Simulation summary

Calculations on BaMg₂Cd₃ (P4/mmm) with DFT-r2SCAN yield a volume per atom of 25.6 Å^3/atom.